Rb2LiTlTe2 [Ibam] / r2SCAN+rVV10 / calculated direct band gap with SOC 1.46 eV
TlAgPbCl4 [P2_1/m] / r2SCAN+rVV10 / calculated direct band gap with SOC 2.72 eV